Simulation summary

At the DD-RSH-CAM level, a C_O center in α-NbO2 (Wyckoff site 16f, x = 0.01, y = 0.37, z = 0.99) (remark: further charges may be stable; The perfect crystal gains by a distortion that a defect or a carrier set off in another calculation, so it is probably unstable at 0 K, and these numbers are for the undistorted form) shows a transition level above valence band (0/-1) of 0.92 eV, a transition level below conduction band (0/-1) of 0.60 eV, a transition level above valence band (-1/-2) of 1.03 eV and a transition level below conduction band (-1/-2) of 0.49 eV.
According to r2SCAN, the N_O–Ge_Y center in C-type Y2O3 (remark: Ge_Y–N_O(+5) may not be converged) has a transition level above valence band (+5/+4) of -0.49 eV.
At the r²SCAN+rVV10 with HSE06 band edges level, a S_i center in orthorhombic Rb2AgNbS4 (Fddd, no. 70) (remark: further charges may be stable) shows a transition level above valence band (+1/0) of 0.36 eV and a transition level below conduction band (+1/0) of 2.77 eV.
According to HSE06, the Li_i–Zn_Si center in Si-I has a transition level above valence band (0/-1) of 0.24 eV and a transition level below conduction band (0/-1) of 0.90 eV.
At the r²SCAN with HSE06 band edges level, an Al_Si center in clinopyroxene ZnSiO3 (C2/c, no. 15) (remark: further charges may be stable) shows a transition level above valence band (0/-1) of 1.67 eV and a transition level below conduction band (0/-1) of 3.88 eV.
According to HSE06, Ca vacancy in Ca3SnTe4 (P4/mmm) (site 1a at 0 0 0) has a transition level above valence band (0/-1) of 0.00 eV, a transition level below conduction band (0/-1) of 0.97 eV, a transition level above valence band (-1/-2) of 0.00 eV and a transition level below conduction band (-1/-2) of 0.97 eV.
At the HSE06 level, a V_Se center in monoclinic ordered CaSe0.2S0.8 (C2/m, no. 12) (remark: further charges may be stable) shows a transition level above valence band (+2/+1) of 1.62 eV, a transition level below conduction band (+2/+1) of 1.61 eV, a transition level above valence band (+1/0) of 2.64 eV and a transition level below conduction band (+1/0) of 0.60 eV.
At the DD-RSH-CAM level, a N_S center in tetragonal AgCd2AlS4 (I-42m, no. 121) shows a transition level above valence band (0/-1) of 1.25 eV and a transition level below conduction band (0/-1) of 1.88 eV.
According to HSE06, a V_Si center in hexagonal BaSnSi3O9 (P-6c2, no. 188) (remark: further charges may be stable) has a transition level above valence band (-2/-4) of 4.72 eV and a transition level below conduction band (-2/-4) of 1.08 eV.
At the r²SCAN+rVV10 with HSE06 band edges level, Ba vacancy in BaSc2Te4 (Pnma) shows a transition level above valence band (0/-1) of 0.02 eV, a transition level below conduction band (0/-1) of 1.02 eV, a transition level above valence band (-1/-2) of 0.08 eV and a transition level below conduction band (-1/-2) of 0.96 eV.
According to r²SCAN+rVV10 with HSE06 band edges, an O_I center in rhombohedral Re6Se7I4 (R3c, no. 161) (Wyck. 6a, frac. coords. 0 0 0.14) has a transition level above valence band (0/-1) of 0.58 eV and a transition level below conduction band (0/-1) of 1.91 eV.
According to r²SCAN+rVV10 with HSE06 band edges, O vacancy in BaSn2O2(OH)2 (P21/m) (site 4f at 0.15 0.5 0.72) (remark: further charges may be stable) has a transition level above valence band (+2/+1) of 0.56 eV, a transition level below conduction band (+2/+1) of 2.09 eV, a transition level above valence band (+1/0) of 1.14 eV and a transition level below conduction band (+1/0) of 1.51 eV.
According to r2SCAN, a Nb_Al center in a-O0.625Al0.25Si0.125 (site-to-site average) (remark: the same calculation in HSE06 failed its lab check; a learned potential made the glass) has a transition level above valence band (+2/+1) of 1.57 eV, a transition level above valence band (+1/0) of 2.85 eV, a transition level above valence band (0/-1) of 3.65 eV and a transition level above valence band (+1/-1) of 3.25 eV.
At the r²SCAN with HSE06 band edges level, a S_O center in triclinic Ag6Mo10O33 (P-1, no. 2) (Wyck. 2i, x/a = 0.04, y/b = 0.62, z/c = 0.63) (remark: further charges may be stable) shows a transition level above valence band (+2/+1) of 0.32 eV, a transition level below conduction band (+2/+1) of 2.80 eV, a transition level above valence band (+1/0) of 0.80 eV and a transition level below conduction band (+1/0) of 2.31 eV.
At the r²SCAN with HSE06 band edges level, U vacancy in PbUO4 (Pbcm) shows a transition level above valence band (-1/-2) of 1.07 eV, a transition level below conduction band (-1/-2) of 2.06 eV, a transition level above valence band (-2/-4) of 1.08 eV, a transition level below conduction band (-2/-4) of 2.06 eV, a transition level above valence band (-4/-6) of 1.70 eV and a transition level below conduction band (-4/-6) of 1.43 eV.
According to DD-RSH-CAM, a V_Te center in rhombohedral ordered Cd0.5Zn0.5Te (R3m, no. 160) (Wyck. 3a, frac. coords. 0 0 0.62) has a transition level above valence band (+2/0) of 0.59 eV, a transition level below conduction band (+2/0) of 1.52 eV, a transition level above valence band (0/-2) of 1.88 eV and a transition level below conduction band (0/-2) of 0.23 eV.
According to r²SCAN with HSE06 band edges, a Si_V center in CrVO4-type InVO4 (remark: further charges may be stable) has a transition level above valence band (0/-1) of 1.86 eV and a transition level below conduction band (0/-1) of 2.84 eV.
According to r²SCAN with HSE06 band edges, a H_i center in pyrite PtN2 has a transition level above valence band (+1/0) of 1.29 eV, a transition level below conduction band (+1/0) of 1.16 eV, a transition level above valence band (0/-1) of 1.92 eV and a transition level below conduction band (0/-1) of 0.53 eV.
According to HSE06, a V_P center in orthorhombic AlSiP3 (Pnma, no. 62) (8d site (0.11, 0.06, 0.61)) has a transition level above valence band (+1/0) of 0.54 eV, a transition level below conduction band (+1/0) of 0.33 eV, a transition level above valence band (0/-1) of 0.85 eV and a transition level below conduction band (0/-1) of 0.03 eV.
At the DD-RSH-CAM level, a Li_Ca center in anorthite (CaAl2Si2O8) (P-1, no. 2) (Wyck. 2i, x/a = 0.19, y/b = 0.08, z/c = 0.08) (remark: further charges may be stable) shows a transition level above valence band (0/-1) of 2.63 eV and a transition level below conduction band (0/-1) of 6.84 eV.
According to HSE06, a P_Ga center in cubic ordered GaAs0.25P0.75 (P-43m, no. 215) has a transition level above valence band (+2/+1) of 1.03 eV, a transition level below conduction band (+2/+1) of 0.91 eV, a transition level above valence band (+1/0) of 1.18 eV, a transition level below conduction band (+1/0) of 0.76 eV, a transition level above valence band (0/-1) of 1.86 eV and a transition level below conduction band (0/-1) of 0.08 eV.
According to PBE0, the O_i–H_i center in α-Al2O3 (R-3c, no. 167) (remark: the host may rearrange around H_i–O_i(+3)) has a transition level above valence band (+3/+2) of 0.43 eV.
At the r²SCAN with HSE06 band edges level, a P_Ga center in monoclinic Ca3Ga2P4 (C2/c, no. 15) (remark: further charges may be stable) shows a transition level above valence band (+2/0) of 0.44 eV, a transition level below conduction band (+2/0) of 1.24 eV, a transition level above valence band (0/-2) of 1.13 eV and a transition level below conduction band (0/-2) of 0.55 eV.
At the r²SCAN with HSE06 band edges level, a Be_B center in YAB (YAl3(BO3)4) (R32, no. 155) (atomic position 9e: 0.56, 0, 0.5) (remark: further charges may be stable) shows a transition level above valence band (0/-1) of 1.72 eV and a transition level below conduction band (0/-1) of 5.65 eV.